DFT results

- W3Re (space group Pm-3n): r2SCAN density 19.45 g/cm³, formation energy with respect to competing phases 36 meV/atom, cohesive energy 7.83 eV atom⁻¹, N(EF) 0.81 per eV per atom
- CoNiB (space group Fmmm): PBE largest atomic spin magnetic moment 0.656 Bohr magnetons
- CuZn (space group Pnma): PBEsol, quasi-harmonic to first order average linear thermal expansion coefficient at room temperature (PBEsol) 17.5 ppm/°C, DFT-PBEsol average linear TEC in the range 300–1000 K 18.2 ppm/°C, Grüneisen γ (PBEsol, 300 K) 2.15
- Rb2CdTiSe4 (space group Fddd): r2SCAN with independent particles and HSE06's gap high-frequency dielectric constant ε∞ in the independent-particle approximation 4.52, Abbe value 10.1, spread of the absorption onset energy E_onset between polarisations 0.13 eV, theoretical maximum solar cell efficiency for a film 500 nm thick 2.5 %, optical absorption coefficient α at 589 nm 0.00 per μm
- BeCN2 (space group P41212): PBE heat of formation -0.37 eV atom⁻¹
- RbBiCo2O6 (space group C2/m): HSE06 theoretical E_gap 3.24 eV
- Nd2PbC (space group P63/mmc): r2SCAN volume per atom 25.9 A^3/atom
- Li2CdSiS4 (space group I-4), under uniaxial strain of -3% in the [001] direction: PET-OMat-S (machine-learned potential) volume per atom 21.1 A^3/atom